Simulation summary

Within PBEsol, Sn$_{3}$NiBa (I4mm) ((001) in-plane biaxial strain of +2%) is found to have a softest optical mode frequency at q = 0 (negative if unstable) of 75.47 cm^-1. Within r²SCAN, BiSbV$_{2}$O$_{8}$ (P2) is found to have a softest optical mode frequency at q = 0 (negative if unstable) of 29.30 cm^-1. AgAl4 (R-3m) (+2% uniaxial strain along [11-20], other dimensions held) was studied in r²SCAN, where its softest optical mode frequency at q = 0 (negative if unstable) equals 72.97 cm^-1. Au$_{5}$V (P4/mmm) was studied in HSE06 (remark: not the ground state; doubtful), where its softest optical mode frequency at q = 0 (negative if unstable) equals 36.59 cm^-1. Within r²SCAN, MgKPCl$_{6}$ (P312) ((10$\bar{1}$0) in-plane biaxial strain of +3.6%) is found to have a softest optical mode frequency at q = 0 (negative if unstable) of 44.81 cm^-1, an ε$_{∞}$ (isotropic average) of 2.970 and a directionally averaged long-wavelength refractive index of 1.724. Zn$_{2}$RbBO$_{3}$Cl$_{2}$ (R32) (P = 6 GPa) was studied in r²SCAN+D4, where its softest optical mode frequency at q = 0 (negative if unstable) equals -25.16 cm^-1, its ε$_{∞}$ (isotropic average) equals 2.721, its directionally averaged long-wavelength refractive index equals 1.649 and its Δn (n$_{e}$ − n$_{o}$) equals -0.051. Zr$_{2}$CN$_{4}$ (P$\bar{3}$m1) was studied in PBEsol, where its softest optical mode frequency at q = 0 (negative if unstable) equals 148.5 cm^-1, its ε$_{∞}$ (isotropic average) equals 7.054, its directionally averaged linear coefficient of thermal expansion (CTE) at 300 K equals 6.268 10⁻⁶/K, its α$_{⊥c}$(300 K) equals 6.353 10⁻⁶/K, its c-axis coefficient of thermal expansion (CTE) at 300 K equals 6.098 10⁻⁶/K and its mode-averaged Grüneisen parameter at T = 300 K equals 1.393. TiHf$_{2}$Te$_{6}$ (C2/m) was studied in rVV10, where its softest optical mode frequency at q = 0 (negative if unstable) equals 42.73 cm^-1. Ti$_{2}$VSiC$_{4}$ (P3m1) was studied in PBEsol, where its softest optical mode frequency at q = 0 (negative if unstable) equals 90.01 cm^-1. TiNbMoCu (F-43m) was studied in PET-MAD-S 1.6 (machine-learned potential), where its softest optical mode frequency at q = 0 (negative if unstable) equals 170.6 cm^-1. ordered In$_{0.25}$Ga$_{0.75}$P$_{0.5}$Sb$_{0.5}$ (P$\bar{4}$m2) ((001) in-plane biaxial strain of -2%) was studied in PBEsol, where its softest optical mode frequency at q = 0 (negative if unstable) equals 44.63 cm^-1. Within PBEsol, Zr2V3Cr (R-3m) is found to have a softest optical mode frequency at q = 0 (negative if unstable) of 164.7 cm^-1. MoNaCl$_{6}$ (R$\bar{3}$) (+1% uniaxial strain parallel to [0001]) was studied in PBEsol, where its softest optical mode frequency at q = 0 (negative if unstable) equals 57.15 cm^-1. Within r²SCAN, RbY2TlS4 (P-6m2) is found to have a softest optical mode frequency at q = 0 (negative if unstable) of 40.14 cm^-1, a directionally averaged lattice thermal conductivity κ$_{L}$ at 300 K of 2.210 W/m-K, a lattice thermal conductivity κ$_{⊥}$ (normal to c) at 300 K of 2.933 W/m-K, a lattice contribution to the c-axis thermal conductivity at 300 K of 0.764 W/m-K and an orientation-averaged phonon thermal conductivity at 300 K for isotopically pure material of 2.220 W/m-K. ScCoC2 (Amm2) was studied in HSE06, where its softest optical mode frequency at q = 0 (negative if unstable) equals 213.2 cm^-1. Within PBEsol, SrCa2Zn2Ga2 (R-3m) is found to have a softest optical mode frequency at q = 0 (negative if unstable) of 61.38 cm^-1, a phonon-limited basal-plane resistivity at 300 K of 39.21 uOhm cm, a phonon-induced electrical resistivity in the c direction at 300 K of 61.76 uOhm cm, a λ$_{ep}$ of 0.352 and an electronic mean free path at T = 300 K of 7.134 nm. Within PBEsol, Ca5SeS3Te (Cm) (on the lattice of Sr5SeS3Te) is found to have a softest optical mode frequency at q = 0 (negative if unstable) of 55.05 cm^-1, an ε$_{∞}$ (isotropic average) of 5.350 and a directionally averaged long-wavelength refractive index of 2.313. Sn3SeTe2 (P-3m1) (on the lattice of Ge3SeTe2) was studied in r²SCAN, where its softest optical mode frequency at q = 0 (negative if unstable) equals 64.24 cm^-1. Within PBEsol, BaLi$_{4}$As$_{2}$ (R$\bar{3}$m) is found to have a softest optical mode frequency at q = 0 (negative if unstable) of 77.25 cm^-1. Ca2Pb (Fm-3m) was studied in PBEsol, where its softest optical mode frequency at q = 0 (negative if unstable) equals 127.3 cm^-1, its directionally averaged lattice thermal conductivity κ$_{L}$ at 300 K equals 3.768 W/m-K and its orientation-averaged phonon thermal conductivity at 300 K for isotopically pure material equals 3.810 W/m-K. Within r²SCAN+D3(BJ), RuNO$_{2}$F$_{6}$ (Cmmm) (P = 4.5 GPa) is found to have a softest optical mode frequency at q = 0 (negative if unstable) of -44.63 cm^-1. ZnCuZr$_{2}$ (P4/mmm) was studied in HSE12s, where its softest optical mode frequency at q = 0 (negative if unstable) equals 116.5 cm^-1. NiAs-type AlAs ((0001) in-plane biaxial strain of -1.2%) was studied in HSE06, where its softest optical mode frequency at q = 0 (negative if unstable) equals 164.6 cm^-1. beta-MoB2 (R-3m) (at 5 GPa) was studied in PET-MAD-S 1.6 (machine-learned potential), where its softest optical mode frequency at q = 0 (negative if unstable) equals 187.6 cm^-1.